{"formula": "CsNaSeCl6", "sg": "P312", "xc": "r²SCAN+rVV10", "distance to the next valence band [eV]": 0.22}
{"formula": "ZrWMoO8", "sg": "P3m1", "xc": "r²SCAN+rVV10", "distance to the next valence band [eV]": 0.00}
{"formula": "potassium calcium niobate", "sg": "P21/m", "xc": "DFT-r2SCAN", "distance to the next valence band [eV]": 0.00}
{"formula": "Pb3Cs2Br8", "sg": "C2/m", "xc": "r²SCAN+rVV10", "distance to the next valence band [eV]": 0.00}
{"formula": "SnUK2O6", "sg": "Fm-3m", "xc": "DFT-r2SCAN", "distance to the next valence band [eV]": 0.00}
{"formula": "GaP2O6F", "sg": "C2/c", "xc": "DFT-r2SCAN", "distance to the next valence band [eV]": 0.04}
{"formula": "Ba2Ag2SbAs", "sg": "P-6m2", "xc": "r²SCAN+rVV10", "distance to the next valence band [eV]": 0.00}
{"formula": "InBi3Se6", "sg": "R3m", "xc": "r²SCAN+rVV10", "distance to the next valence band [eV]": 0.32}
{"formula": "PdSe6Br2", "sg": "P-1", "xc": "r²SCAN+rVV10", "distance to the next valence band [eV]": 0.35}
{"formula": "Mg2K2RbF7", "sg": "I4/mmm", "xc": "DFT-r2SCAN", "distance to the next valence band [eV]": 0.00}
{"formula": "ScAgS2", "sg": "R3m", "xc": "DFT-r2SCAN", "distance to the next valence band [eV]": 0.00}
{"formula": "palladium(IV) oxide", "sg": "R-3m", "xc": "r²SCAN+rVV10", "distance to the next valence band [eV]": 1.21}
{"formula": "Sr2IrTaO6", "sg": "C2/m", "xc": "DFT-r2SCAN", "distance to the next valence band [eV]": 0.01}
{"formula": "Ba4KAs3O", "sg": "I4/mcm", "xc": "r²SCAN+rVV10", "distance to the next valence band [eV]": 0.00}
{"formula": "C11H12O3", "sg": "C2", "xc": "r²SCAN+rVV10", "distance to the next valence band [eV]": 0.31}
{"formula": "SiOF2", "sg": "Pbcm", "xc": "r²SCAN+rVV10", "distance to the next valence band [eV]": 0.00}
{"formula": "potassium tellurate(VI)", "sg": "Fddd", "xc": "DFT-r2SCAN", "distance to the next valence band [eV]": 0.00}
{"formula": "K7O2I3", "sg": "Cmmm", "xc": "r²SCAN+rVV10", "distance to the next valence band [eV]": 0.02}
{"formula": "TbKRb2F6", "sg": "P21/c", "xc": "DFT-r2SCAN", "distance to the next valence band [eV]": 0.00}
{"formula": "KHoMo2O8", "sg": "Pbcn", "xc": "DFT-r2SCAN", "distance to the next valence band [eV]": 0.00}
{"formula": "ordered Rb0.5Na0.5Br", "sg": "R-3m", "xc": "r²SCAN+rVV10", "distance to the next valence band [eV]": 0.00}
{"formula": "lanthanum scandium oxide", "sg": "R-3c", "xc": "DFT-r2SCAN", "distance to the next valence band [eV]": 0.27}
{"formula": "half-Heusler hafnium nickel stannide", "sg": "F-43m", "xc": "DFT-r2SCAN", "distance to the next valence band [eV]": 0.00}
{"formula": "NaCl-type strontium monoxide", "xc": "DFT-r2SCAN", "distance to the next valence band [eV]": 0.00}
{"formula": "KAcTeSe", "sg": "R3m", "xc": "r²SCAN+rVV10", "distance to the next valence band [eV]": 0.00}
{"formula": "Bi2Sr2Ba2O", "sg": "I4/mmm", "xc": "r²SCAN+rVV10", "distance to the next valence band [eV]": 0.00}
{"formula": "Cd(SH)2", "sg": "P-1", "xc": "r²SCAN+rVV10", "distance to the next valence band [eV]": 0.27}
{"formula": "InErPbCl6", "sg": "P-31c", "xc": "r²SCAN+rVV10", "distance to the next valence band [eV]": 0.00}
{"formula": "Li5SiP3", "sg": "Cc", "xc": "DFT-r2SCAN", "distance to the next valence band [eV]": 0.16}
{"formula": "BeZnS2", "sg": "Pmn21", "xc": "DFT-r2SCAN", "distance to the next valence band [eV]": 0.13}
{"formula": "LaGaTe2", "sg": "R-3m", "xc": "r²SCAN+rVV10", "distance to the next valence band [eV]": 1.28}
{"formula": "C12H14CdN4O7S", "sg": "Cc", "xc": "r²SCAN+rVV10", "distance to the next valence band [eV]": 0.00}